Calculated properties

Crystal	Symmetry	System	Method	Result
Mn2GaC MAX phase(0001) surface	P63/mmc	slab: large	RPBE	oxygen adsorption energy calculated with the RPBE functional -0.725 eV
PtTe2 (platinum ditelluride)	P-3m1	(0001) facet	RPBE	oxygen adsorption energy calculated with the RPBE functional 2.29 eV
Eu2Pd6Si	R-3m	(0001) surface	RPBE	oxygen adsorption energy calculated with the RPBE functional 1.00 eV; ΔE_CO* (RPBE) -0.80 eV; E_ads(O) − E_ads(CO) (RPBE) 1.80 eV